When Ti<sub>2</sub>VO<sub>2</sub>(PO<sub>4</sub>)<sub>2</sub> (P2<sub>1</sub>/c, No. 14) is calculated with r2SCAN+U, the Curie–Weiss temperature is 0.15 K.
When Nb<sub>3</sub>PtN (Cmcm, No. 63) is calculated with r2SCAN, the ε<sub>2</sub>^inter(3 eV) is 17 and the ε<sub>2</sub>^inter(5 eV) is 12.